C10H20O2 (space group P2_1, No. 4)
functional: r2SCAN+rVV10
electron mass (at 8° from the normal to the bc plane): 2.7 m_e
electron mass (along b): 3.5 m_e
electron mass (at 8° from c): 6.3 m_e

C12H12F3NO3S (space group P1)
functional: r2SCAN+rVV10
electron mass (along a): 2.9 m_e